First-principles data

r2SCAN gives La2Ni2I in Cmmm a net moment of 0.00 μB/formula unit.

r²SCAN+rVV10 predicts that NaCl-type ZrSe has a net moment of 0.00 μB/formula unit.